compound & space group & method & result \\
\hline
CdHg4S3Se2 & I4mm, #107 & r2SCAN & cell volume V 439.6 Å³; number of atoms in the cell 20 \\
SnY6Se5 & C2/m, #12 & r²SCAN+rVV10 & cell volume V 593.5 Å³; number of formula units Z 2; volume per atom 24.73 Å³ \\
Mg2CaSr3Se6 & C2, #5 & PBEsol & cell volume V 621.7 Å³; number of formula units Z 2 \\
Li6S2Se & I4/mmm, #139 & PBEsol & cell volume V 285.5 Å³; number of formula units Z 2 \\
HfULu2O8 & I-4, #82 & HSE06 & cell volume V (Z = 2) 284.2 Å³ \\
Ga4InAs5 & I-4, #82 & revTPSS & cell volume V 477.5 Å³; number of formula units Z 2 \\
LuAgSe2 & P212121 & r2SCAN & cell volume V (16 atoms) 383.4 Å³; volume per atom 23.96 Å³ \\
Sc3GaN4 & R-3m & PBEsol & cell volume V (hexagonal axes) 515.7 Å³; number of atoms in the cell 48; volume per atom 10.74 Å³ \\
In3ScC3 & P-6m2, #187 & PET-OMat-S (machine-learned potential) & cell volume V 128.1 Å³; number of formula units Z 1 \\
BAlNP & R3m & PET-OMAD-S (machine-learned potential) & cell volume V (hexagonal axes) 136.9 Å³; number of atoms in the cell 12 \\
Sc3Rh4Cu & P4/mmm & r2SCAN & cell volume V 123.5 Å³; number of formula units Z 1; volume per atom 15.44 Å³ \\
Zn2LaMg2 & I4/mmm, #139 & r²SCAN+SOC & cell volume V (Z = 2) 229.6 Å³; volume per atom 22.96 Å³ \\